DFT results

1. RuRh2Pt6 in C2/m, No. 12: PBEsol+DMFT electronic heat capacity coefficient 42.201 mJ/(mol K²)
2. Hf6AlBi2 in P-62m: r²SCAN distance to the convex hull 0.0 meV/atom, cohesive energy per atom 5.44 eV/atom, DOS at the Fermi level 0.18 per eV per atom, bare linear specific-heat coefficient γb 3.87 mJ/(mol K²), D_calc 12.58 g cm⁻³, formation energy with SOC -0.276 eV/atom
3. Y4ScMg5 in P4/mmm, No. 123: r²SCAN distance to the convex hull 6 meV/atom, cohesive energy per atom 3.00 eV/atom, DOS at the Fermi level 0.94 per eV per atom, bare linear specific-heat coefficient γb 22.2 mJ/(mol K²), D_calc 3.23 g cm⁻³
4. YFe2Ge2 in I4/mmm, No. 139, (1 0 0) face, thickness t = 3.9 Å: PBEsol+DMFT electronic heat capacity coefficient 58.80 mJ/(mol K²)